{"compound": "Al6OsReU4", "space_group": "P-3m1, no. 164", "method": "PBEsol+SOC", "remark": "doubtful: the cell and its end members may not have kept one structure", "enthalpy of mixing ΔH_mix from the P63/mmc end members U2OsAl3 and U2ReAl3 [meV atom⁻¹]": 0.945}